Calculated properties

According to WC, NaLuP2O6 [R3] has a formation enthalpy of -2.3 eV/atom.
According to r²SCAN+rVV10, Na5BiSe4 [Immm] has a formation enthalpy of -1.0 eV/atom.
According to r²SCAN+rVV10, P4O7Se [P-1] has a formation enthalpy of -1.7 eV/atom.
At the BEEF-vdW level, Tl2Ga2STe3 [P3m1] shows a formation enthalpy of -0.2 eV/atom.
At the r²SCAN level, LiNbO3-type MgSnO3 shows a formation enthalpy of -2.3 eV/atom.
According to r²SCAN+rVV10, Mg4Au3In [R-3m] (remark: doubtful: it includes the strain energy of another functional's geometry) has a formation enthalpy of -0.5 eV/atom.
According to GGA-PBEsol, Hf2IrPdSi2 [P21/c] has a formation enthalpy of -1.1 eV/atom.
At the TPSS level, Ir2CuPtAl4 [C222] (remark: doubtful: it includes the strain energy of another functional's geometry) shows a formation enthalpy of -0.8 eV/atom.
At the r²SCAN level, NbPtGe [Pnma] shows a formation enthalpy of -0.6 eV/atom.
At the r²SCAN level, ZrSi3 [Cmcm] shows a formation enthalpy of -0.3 eV/atom.
According to r²SCAN, NbPd12Al3 [P4/mmm] has a formation enthalpy of -0.6 eV/atom.
At the r²SCAN level, CsBa(BH4)3 [P21212] shows a formation enthalpy of -0.5 eV/atom.